DFT results

chalcopyrite MgSiP2, 300 K
functional: r2SCAN
frequency at which the normalised accumulated lattice thermal conductivity reaches 50%: 72 1/cm
frequency at which the normalised accumulated lattice thermal conductivity reaches 90%: 185 1/cm

Mg3WN4 (Pmn21), 600 K
functional: r2SCAN
frequency at which the normalised accumulated lattice thermal conductivity reaches 50%: 71 1/cm
frequency at which the normalised accumulated lattice thermal conductivity reaches 90%: 221 1/cm